Computed values

Within DFT (r2SCAN), YScAg2 (space group P4/mmm) is found to have a resistivity times mean free path along worst axis of 12.9 ×10⁻¹⁶ Ω m².
Within DFT (r2SCAN), Y3Ga4Ge2 (space group C2/m) is found to have a resistivity times mean free path along worst axis of 25.5 ×10⁻¹⁶ Ω m².
Ca2Ag4InGa3 (space group P-4m2) was studied in DFT (r2SCAN), where its resistivity times mean free path along worst axis equals 14.1 ×10⁻¹⁶ Ω m².
LaNi2Ge2 (space group P4/nmm) was studied in DFT (r2SCAN), where its resistivity times mean free path along worst axis equals 22.0 ×10⁻¹⁶ Ω m².
Ca5YPd6 (space group Cmmm) was studied in DFT (r2SCAN), where its resistivity times mean free path along worst axis equals 23.8 ×10⁻¹⁶ Ω m².
MgMnRh2 (space group P4/mmm) was studied in DFT (r2SCAN), where its resistivity times mean free path along worst axis equals 14.9 ×10⁻¹⁶ Ω m².
Within DFT (r2SCAN), ScAu2Si (space group Cmcm) is found to have a resistivity times mean free path along worst axis of 25.8 ×10⁻¹⁶ Ω m².
Within DFT (r2SCAN), La3ZnIn2 (space group P4/mmm) is found to have a resistivity times mean free path along worst axis of 25.1 ×10⁻¹⁶ Ω m².